According to r²SCAN, Ca2LaYGa4Si4 (space group #12) has a ⟨d⟩ from the Ga site to its 3 NNs of 2.401 angstrom.